Q: What does r²SCAN+U give for orthorhombic Cr2Mo3O12 [Pbcn]?
A: The mean Bader basin volume (Cr) is 7.6 Å³, the mean Bader basin volume (Mo) is 11.4 Å³ and the mean Bader basin volume (O) is 17.2 Å³.

Q: What does r²SCAN give for Zr3Ru [Immm]?
A: The mean Bader basin volume (Zr) is 18.0 Å³ and the mean Bader basin volume (Ru) is 26.3 Å³.

Q: What does r²SCAN+U give for Ag2CuBrCl3 [R-3m]?
A: The mean Bader basin volume (Ag) is 18.2 Å³, the mean Bader basin volume (Cu) is 14.7 Å³, the mean Bader basin volume (Br) is 30.1 Å³ and the mean Bader basin volume (Cl) is 26.2 Å³.

Task: estimate the r²SCAN+rVV10 result for C16H13NO6W [P-1].
Answer: mean Bader basin volume (N) 11.3 Å³, mean Bader basin volume (H) 6.8 Å³, mean Bader basin volume (W) 13.1 Å³, mean Bader basin volume (C) 10.0 Å³ and mean Bader basin volume (O) 18.3 Å³

Task: estimate the r²SCAN+U result for Mg2Cr3O8 [P-1].
Answer: mean Bader basin volume (Mg) 5.0 Å³, mean Bader basin volume (Cr) 6.8 Å³ and mean Bader basin volume (O) 12.9 Å³

Q: What does r²SCAN+U give for EuCrAmSnO6 [F-43m]?
A: The mean Bader basin volume (Eu) is 16.9 Å³, the mean Bader basin volume (Cr) is 7.1 Å³, the mean Bader basin volume (Am) is 18.6 Å³, the mean Bader basin volume (Sn) is 8.7 Å³ and the mean Bader basin volume (O) is 12.1 Å³.

Q: What does r²SCAN give for Sr2CaPd4As3 [P-4m2]?
A: The mean Bader basin volume (Sr) is 18.7 Å³, the mean Bader basin volume (Ca) is 13.2 Å³, the mean Bader basin volume (Pd) is 22.4 Å³ and the mean Bader basin volume (As) is 23.5 Å³.

Q: What does r²SCAN give for Mn3FeNi12 [P4/mmm]?
A: The mean Bader basin volume (Mn) is 10.0 Å³, the mean Bader basin volume (Fe) is 10.1 Å³ and the mean Bader basin volume (Ni) is 11.4 Å³.

Task: estimate the r²SCAN result for RaBiPtO6 [P312].
Answer: mean Bader basin volume (Ra) 30.6 Å³, mean Bader basin volume (Bi) 13.7 Å³, mean Bader basin volume (Pt) 11.9 Å³ and mean Bader basin volume (O) 16.0 Å³

Q: What does r²SCAN+U give for tavorite Li2FeV(PO4)2F2?
A: The mean Bader basin volume (Li) is 3.2 Å³, the mean Bader basin volume (Fe) is 7.3 Å³, the mean Bader basin volume (V) is 7.8 Å³, the mean Bader basin volume (P) is 2.8 Å³, the mean Bader basin volume (O) is 15.1 Å³ and the mean Bader basin volume (F) is 13.1 Å³.

Q: What does r²SCAN+rVV10 give for AgV4Te8 [F-43m]?
A: The mean Bader basin volume (Ag) is 23.3 Å³, the mean Bader basin volume (V) is 11.8 Å³ and the mean Bader basin volume (Te) is 33.5 Å³.

Task: estimate the r²SCAN result for Na9GdSi4S12 [C2].
Answer: mean Bader basin volume (Na) 9.5 Å³, mean Bader basin volume (Gd) 17.4 Å³, mean Bader basin volume (Si) 8.7 Å³ and mean Bader basin volume (S) 35.2 Å³

Q: What does r²SCAN give for ZrCr3 [R-3m]?
A: The mean Bader basin volume (Zr) is 16.7 Å³ and the mean Bader basin volume (Cr) is 16.2 Å³.

Task: estimate the r²SCAN+rVV10 result for GeP [P-3m1].
Answer: mean Bader basin volume (Ge) 17.4 Å³ and mean Bader basin volume (P) 21.7 Å³

Q: What does r²SCAN+rVV10 give for K3Ag3CdBr8 [R-3m]?
A: The mean Bader basin volume (K) is 21.3 Å³, the mean Bader basin volume (Ag) is 20.6 Å³, the mean Bader basin volume (Cd) is 17.4 Å³ and the mean Bader basin volume (Br) is 36.4 Å³.

Task: estimate the r²SCAN result for TiNb3In2C2 [P3m1].
Answer: mean Bader basin volume (Ti) 10.1 Å³, mean Bader basin volume (Nb) 14.5 Å³, mean Bader basin volume (In) 23.6 Å³ and mean Bader basin volume (C) 11.9 Å³

Q: What does r²SCAN give for Mg3RhAu2In3 [P-62m]?
A: The mean Bader basin volume (Mg) is 6.5 Å³, the mean Bader basin volume (Rh) is 24.1 Å³, the mean Bader basin volume (Au) is 31.6 Å³ and the mean Bader basin volume (In) is 22.4 Å³.

Q: What does r²SCAN give for CoPd3 [P4/mmm]?
A: The mean Bader basin volume (Co) is 10.6 Å³.

Q: What does r²SCAN+rVV10 give for Cs2CeS2Br2 [I4/mmm]?
A: The mean Bader basin volume (Cs) is 38.4 Å³, the mean Bader basin volume (Ce) is 18.6 Å³, the mean Bader basin volume (S) is 31.9 Å³ and the mean Bader basin volume (Br) is 43.8 Å³.

Task: estimate the r²SCAN result for TmNiSb [F-43m].
Answer: mean Bader basin volume (Tm) 15.4 Å³, mean Bader basin volume (Ni) 16.4 Å³ and mean Bader basin volume (Sb) 29.1 Å³

Task: estimate the r²SCAN result for CsW2O2F9 [P2/c].
Answer: mean Bader basin volume (Cs) 35.9 Å³, mean Bader basin volume (W) 8.8 Å³, mean Bader basin volume (O) 18.5 Å³ and mean Bader basin volume (F) 15.9 Å³

Task: estimate the r²SCAN+rVV10 result for Hg3Tl4O2 [C2/m].
Answer: mean Bader basin volume (Hg) 30.8 Å³, mean Bader basin volume (Tl) 26.0 Å³ and mean Bader basin volume (O) 13.8 Å³

Q: What does r²SCAN+U+rVV10 give for Cu5PtCl12 [C2/m]?
A: The mean Bader basin volume (Cu) is 11.5 Å³, the mean Bader basin volume (Pt) is 14.2 Å³ and the mean Bader basin volume (Cl) is 25.4 Å³.

Task: estimate the r²SCAN result for Zr3CuC [Cmcm].
Answer: mean Bader basin volume (Zr) 16.0 Å³, mean Bader basin volume (Cu) 23.1 Å³ and mean Bader basin volume (C) 15.0 Å³